Within r2SCAN meta-GGA, orthorhombic BaMg$_2$S$_3$ [#71] (temperature: 600 K) is found to have a wavenumber below which modes carry 50% of the heat in a polycrystal with 100 nm grains of 124 cm⁻¹ and a wavenumber below which modes carry 90% of the heat in a polycrystal with 100 nm grains of 276 cm⁻¹. tetragonal americium arsenate (AmAsO$_4$) [#88] (temperature: 300 K) was studied in r2SCAN meta-GGA, where its wavenumber below which modes carry 50% of the heat in a polycrystal with 100 nm grains equals 66 cm⁻¹ and its wavenumber below which modes carry 90% of the heat in a polycrystal with 100 nm grains equals 271 cm⁻¹. Within r2SCAN+rVV10, hexagonal Sr$_2$Ag$_2$SbP [#187] (temperature: 300 K) is found to have a wavenumber below which modes carry 50% of the heat in a polycrystal with 100 nm grains of 53 cm⁻¹ and a wavenumber below which modes carry 90% of the heat in a polycrystal with 100 nm grains of 145 cm⁻¹. TlTbSe2 [R-3m] (at 600 K) was studied in r2SCAN+rVV10, where its wavenumber below which modes carry 50% of the heat in a polycrystal with 100 nm grains equals 52 cm⁻¹ and its wavenumber below which modes carry 90% of the heat in a polycrystal with 100 nm grains equals 146 cm⁻¹. Within r2SCAN meta-GGA, orthorhombic KNaAl$_2$O(AsO$_4$)$_2$ [#62] (temperature: 300 K) is found to have a wavenumber below which modes carry 90% of the heat in a polycrystal with 100 nm grains of 552 cm⁻¹. Within r2SCAN meta-GGA, orthorhombic Li$_2$CdSiO$_4$ [#62] (temperature: 600 K) is found to have a wavenumber below which modes carry 50% of the heat in a polycrystal with 100 nm grains of 67 cm⁻¹ and a wavenumber below which modes carry 90% of the heat in a polycrystal with 100 nm grains of 225 cm⁻¹. CdP2O6 [C2/c] (at 300 K) was studied in r2SCAN meta-GGA, where its wavenumber below which modes carry 50% of the heat in a polycrystal with 100 nm grains equals 41 cm⁻¹. Within r2SCAN meta-GGA, RbGeIO6 [P312] (at 300 K) is found to have a wavenumber below which modes carry 50% of the heat in a polycrystal with 100 nm grains of 94 cm⁻¹ and a wavenumber below which modes carry 90% of the heat in a polycrystal with 100 nm grains of 303 cm⁻¹. Within r2SCAN meta-GGA, tetragonal BaLaCuO$_2$(BO$_3$) [#100] (temperature: 300 K) is found to have a wavenumber below which modes carry 50% of the heat in a polycrystal with 100 nm grains of 77 cm⁻¹ and a wavenumber below which modes carry 90% of the heat in a polycrystal with 100 nm grains of 368 cm⁻¹. tetragonal EuBi$_2$O$_4$Br [#123] (temperature: 600 K) was studied in r2SCAN meta-GGA, where its wavenumber below which modes carry 50% of the heat in a polycrystal with 100 nm grains equals 68 cm⁻¹ and its wavenumber below which modes carry 90% of the heat in a polycrystal with 100 nm grains equals 329 cm⁻¹. Within r2SCAN meta-GGA, rhombohedral CaPdF$_6$ [#148] (temperature: 300 K) is found to have a wavenumber below which modes carry 50% of the heat in a polycrystal with 100 nm grains of 42 cm⁻¹ and a wavenumber below which modes carry 90% of the heat in a polycrystal with 100 nm grains of 258 cm⁻¹. monoclinic CrPSe$_3$S [#12] (temperature: 300 K) was studied in r2SCAN+rVV10, where its wavenumber below which modes carry 50% of the heat in a polycrystal with 100 nm grains equals 46 cm⁻¹ and its wavenumber below which modes carry 90% of the heat in a polycrystal with 100 nm grains equals 106 cm⁻¹.